r²SCAN run on LaZnSbO (R-3m) finished: mean electron effective mass = 0.73 m_e
r²SCAN+U+rVV10 run on MnTl2RbCl5 (I4/mcm, no. 140) finished: net magnetic moment = 0.00 μB/atom
r²SCAN run on Tb3Ru2Ge3 (Cmcm) finished: permittivity at 633 nm (ε1) = 4.1, permittivity at 633 nm (ε2) = 15
HSE run on Zn2AgPt2, (100) film, about 7 Å thick, orientation given in the ordered crystal's axes, with palladium in place of the outermost platinum finished: calculated band gap = 0.00 eV
r²SCAN run on Pt4Ni4W (I4/mmm, no. 139) (remark: metallic, and in good metals electrons carry most of the heat) finished: bulk over shear modulus = 2.69, longitudinal sound speed = 4.74 km/s, transverse sound speed = 2.36 km/s, mean sound speed = 2.65 km/s, Debye temperature = 332 K, minimum lattice thermal conductivity = 0.93 W/(m K)
r²SCAN run on Zr9Pt11 (I4/m) finished: interband ε2 (3 eV) = 14, interband ε2 (5 eV) = 12
r²SCAN with HSE06 band edges run on BaTiO3 (C2221), Al on Ti's site, site 4a at 0.03 0 0, in the growth that favours it most finished: formation energy with Fermi level at valence band top (charge +1) = 0.78 eV, formation energy with Fermi level at valence band top (charge -1) = 1.85 eV
r²SCAN run on AlAgY (C2/m, no. 12) finished: states at the Fermi level per eV per atom of its element (Y 4d) = 0.81, states at the Fermi level per eV per atom of its element (Ag 4d) = 0.056, states at the Fermi level per eV per atom of its element (Al 3p) = 0.43
r²SCAN run on Pu(BH4)2 (R-3m) finished: electrons per atom (filled shells, Pu 6d) = 1.3, band centre from the Fermi level (filled shells, Pu 6d) = -7.64 eV, electrons per atom (filled shells, Pu 5f) = 5.9, band centre from the Fermi level (filled shells, Pu 5f) = -0.71 eV, electrons per atom (filled shells, B 2p) = 2.6, band centre from the Fermi level (filled shells, B 2p) = -6.47 eV
r²SCAN+U run on UZnSbO6 (P-31c, no. 163) finished: sizes of spin moments (with spin-orbit coupling, U) = 0.87 μB
r²SCAN + spin-orbit coupling run on NaFeS2 (C2/m) finished: magnetic anisotropy constant = 0.052 MJ/m³, magnetic anisotropy energy = 0.029 meV per magnetic atom
r²SCAN+rVV10 run on CsAlH (R-3m) finished: quadrupole coupling size (Al) = 2.08 MHz, highest NQR line (Al) = 0.625 MHz, field gradient Vzz (H) = 0.68 ×10²¹ V/m², field gradient's asymmetry (H) = 0.00, quadrupole coupling size (H) = 0.047 MHz, highest NQR line (H) = 0.035 MHz
r²SCAN run on Ba6RhAu2S (R3) finished: elastic constant (C15) = -0.5 GPa
r²SCAN run on Pt2Rh2Re (C2/m, no. 12) finished: shear modulus = 151 GPa, Young's modulus = 388 GPa
r²SCAN+U shifted to the HSE06 gap run on CuCo11O16 (P2/m) finished: calculated onset above band gap = 0.16 eV, onset of direct absorption at 10 per μm = 2.43 eV, direct absorption at 589 nm = 0.00 per μm, efficiency of an ideal solar cell 0.5 μm thick by direct absorption = 16.6 %
r²SCAN run on Pt6Sr2BP (R-3m, no. 166) finished: bulk modulus = 142 GPa